Compound & Symmetry & Method & Result \\
\hline
Mg16Ti15OsO48 & R3 & r2SCAN & unit-cell volume (hexagonal axes, 240 atoms) 2450 Å³ \\
phospham & No. 5 & PBE & unit-cell volume 578.8 Å³; number of atoms in the cell 40 \\